Simulation summary

formula  space group  method  result
CrVN2  P4/mmm  DFT-r2SCAN  unit-cell volume 35.68 Å³; number of atoms in the cell 4; volume per atom 8.920 Å³
RbCl  Pm-3m  DFT-PBE  cell volume (Z = 1) 64.02 Å³
NaPa3O8  I4/mmm  r2SCAN+rVV10  cell volume V (Z = 2) 304.3 Å³; volume per atom 12.68 Å³
B1 KCl  -  DFT-PBE  cell volume (8 atoms) 260.7 Å³; volume per atom 32.58 Å³
ordered Ba0.75Ca0.25  Fm-3m  MS2  volume of the conventional unit cell (16 atoms) 923.1 Å³
In8Ge6O21(BO3)(PO4)  P1  DFT-r2SCAN  volume of the unit cell 555.3 Å³; number of formula units Z 1
K2HoWO4(PO4)  Ibca  DFT-r2SCAN  volume of the conventional unit cell 1636 Å³; number of atoms in the cell 104
C2ONSF  Pca21  r2SCAN+rVV10  volume of the unit cell (48 atoms) 743.0 Å³; volume per atom 15.48 Å³
SrZn2Bi2  I4/mmm  PET-OMat-S (machine-learned potential)  unit cell volume 282.2 Å³; number of atoms in the cell 10
NbRuN  P4/nmm  PET-OMat-S (machine-learned potential)  unit-cell volume 73.61 Å³; number of formula units Z 2; volume per atom 12.27 Å³
Cs2KMoBrCl5  I4mm  DFT-PBEsol  conventional cell volume 631.8 Å³; number of formula units Z 2
Ag16In7SbB8S32  I-4  DFT-HSE06  unit-cell volume 2620 Å³; number of formula units Z 2; volume per atom 20.47 Å³